HfTi4Nb2 [R-3m, rhombohedral]
functional: DFT (r2SCAN)
rigidity modulus: 24.9 GPa
Young modulus: 69.7 GPa
Poisson coefficient: 0.40
D_calc: 7.17 g cm⁻³
bulk modulus B: 115 GPa
universal anisotropy index A^U: 0.81